DFT results

DFT-PBEsol run on FeCoPtNi (P2/m), +2% biaxial strain in the (100) plane finished: distance from cobalt to the furthest atom in its first coordination sphere = 2.686 Å, out-of-plane strain ε_⊥ for the (100) orientation = -1.281 %